DFT results

| Formula | Symmetry | System | Functional | Remark | Result | experiment |
|---|---|---|---|---|---|---|
| amorphous Se25Si25Te50 | - | - | r2SCAN+rVV10 | a learned potential made the glass; this method failed its lab check; its conductivities tend to be low | Allen–Feldman thermal conductivity κAF at T = 100 K 0.107 W/(m·K); Allen–Feldman thermal conductivity κAF at T = 150 K 0.113 W/(m·K); Allen–Feldman thermal conductivity κAF at T = 200 K 0.116 W/(m·K); Allen–Feldman thermal conductivity κAF at T = 250 K 0.117 W/(m·K); Allen–Feldman thermal conductivity κAF at T = 400 K 0.119 W/(m·K); Allen–Feldman thermal conductivity κAF at T = 500 K 0.120 W/(m·K) | - |
| rhombohedral Na4Tm3ScTe8 | R-3m, rhombohedral | - | r2SCAN+rVV10 | - | basal-plane hole effective mass 0.34 m_0; mh* along c 2.7 m_0 | - |
| tetragonal AcOAt | P4/nmm, tetragonal | - | r2SCAN+rVV10 shifted to the HSE06 gap | - | refractive index for 589 nm light polarised normal to the c axis 2.30; RI at 589 nm (along c) 2.22 | - |
| cubic cobalt metal | Fm-3m, cubic | - | r2SCAN+rVV10 | - | total magnetic moment per atom 1.84 μ_B/atom | saturation moment per atom = 1.7 μB (fcc, approximate value) |
| BaSrMnTe3 | Cmcm | - | r2SCAN+rVV10 | - | main component Vzz of the EFG tensor at Ba -4.85 ×10²¹ V/m²; Ba quadrupolar asymmetry parameter ηQ 0.05; magnitude of the Ba quadrupole coupling constant 27.7 MHz; Ba NQR frequency ν_NQR (highest line) 13.8 MHz; main component Vzz of the EFG tensor at Sr 1.10 ×10²¹ V/m²; Sr quadrupolar asymmetry parameter ηQ 0.74 | - |
| MoSe2(0001)/PbSe(111) heterojunction | - | - | r2SCAN+rVV10 with HSE06 band edges | - | VBO (film relative to the substrate) -1.09 eV | - |
| orthorhombic TaNb3C2 | Pmn2_1, orthorhombic | neutral niobium antisite on the tantalum site (Nb_Ta), 24-atom cell, from the pure elements | HSE06 | doubtful: it includes the strain energy of another functional's geometry | formation energy 0.19 eV | - |
| GdYRu2Pd2 | Imm2 | 1 + 1 superlattice | r²SCAN | - | N(E) within ~0.4 eV of EF 0.646 states/eV per atom; spin polarisation in the vicinity of the Fermi level 3.68 %; largest local magnetic moment (spin contribution) 6.861 μ_B | - |